Within r2SCAN, SnWMo2O8 (No. 2) is found to have a calculated density of 7.57 g/cm^3, a signed distance to the hull of all other phases (positive above) of 55 meV per atom and a cohesive energy Ec of 5.78 eV/atom.

Sc2NF (No. 166) was studied in r2SCAN, where its calculated density equals 4.14 g/cm^3, its signed distance to the hull of all other phases (positive above) equals 219 meV per atom, its cohesive energy Ec equals 5.73 eV/atom and its electronic density of states at the Fermi level N(EF) equals 0.21 per eV per atom.

Within r2SCAN+rVV10, melt-quenched amorphous TaNbZrOx (Ta:Nb:Zr = 54:24:22) (remark: a learned potential made the glass) is found to have a mass density (ρ) of 6.247 g/cm^3, an elastic modulus of 93.270 GPa, an avg. CN of cations of 5.706, a mean nearest-neighbour bond distance of 1.997 Å and a formation energy of -3.106 eV/atom.

SrMn2Co2Al2Ge2 (I4mm) was studied in r2SCAN, where its calculated density equals 5.89 g/cm^3, its signed distance to the hull of all other phases (positive above) equals 167 meV per atom, its cohesive energy Ec equals 3.99 eV/atom and its electronic density of states at the Fermi level N(EF) equals 0.39 per eV per atom.